Simulation summary

r2SCAN predicts that CuHgPdO4 (Imma) has an energy of formation of -0.54 eV/atom.